First-principles data

- Ca6Pt5 (Immm): r2SCAN 5d orbital population per Pt atom (occupied states) 9.5, occupied Pt 5d band center relative to the Fermi level -2.71 eV
- Rb2KMoO4 (C2): r2SCAN+U net spin moment 0.00 μB per atom
- MoAg₃Br₆Cl₂ (C2/m, #12): r2SCAN+U+rVV10 3p orbital population per Cl atom (occupied states) 5.5, occupied Cl 3p band center relative to the Fermi level -2.85 eV
- Mn₅Ba₂Ge₄ (C2/m, #12): r2SCAN 4p orbital population per Ge atom (occupied states) 3.8, occupied Ge 4p band center relative to the Fermi level -2.30 eV